crystal; symmetry; method; result
Mg5Rh4Ir; P4/mmm; DFT (r2SCAN); "unit-cell volume 147.6 Å³; number of atoms in the cell 10; volume per atom 14.76 Å³"
rocksalt silver iodide; -; DFT (PBE); unit-cell volume (8 atoms) 233.3 Å³
Cs3Na3Bi2; P3m1; PET-OMAD-S (machine-learned potential); "unit-cell volume 349.0 Å³; number of atoms in the cell 8"
InKTe2; I4/mcm; r²SCAN+rVV10; unit-cell volume (16 atoms) 542.4 Å³
HgAg3Nb6; Amm2; HISS; "unit-cell volume 357.9 Å³; number of atoms in the cell 20"
wurtzite InN; P63mc; PBE+D3; "unit-cell volume 62.88 Å³; number of formula units Z 2"
Zr3HfSe8; P-3m1; PET-OMAD-S+D3(BJ) (machine-learned potential); "unit-cell volume 270.7 Å³; number of formula units Z 1"
alpha-CW2; P-3m1; DFT (r2SCAN); unit-cell volume (Z = 1) 37.48 Å³
LiN3; C2/m; SevenNet-l3i5 (machine-learned potential); "unit-cell volume (Z = 2) 92.38 Å³; volume per atom 11.55 Å³"
Mo3Mn2C; R3; DFT (PBEsol); "unit-cell volume (hexagonal axes, Z = 12) 897.1 Å³; volume per atom 12.46 Å³"
Al3ZnMg8Ag4Te16; P-4m2; DFT (r2SCAN); "unit-cell volume (Z = 1) 1030 Å³; volume per atom 32.20 Å³"
dioptase (CuSiO3·H2O); -; hybrid DFT (HSE06); "unit-cell volume (hexagonal axes) 1440 Å³; number of atoms in the cell 144; volume per atom 10.00 Å³"
PdGd4O7; C2/m; DFT (r2SCAN); "unit-cell volume (Z = 2) 330.0 Å³; volume per atom 13.75 Å³"
C14 Mg2Sr; -; DFT (PBEsol); unit-cell volume (12 atoms) 365.6 Å³
Zr2YMgC; P4/mmm; DFT (r2SCAN); unit-cell volume (5 atoms) 105.2 Å³
BaCs2I4; C2/m; DFT (PBEsol); "unit-cell volume 704.3 Å³; number of formula units Z 2; volume per atom 50.31 Å³"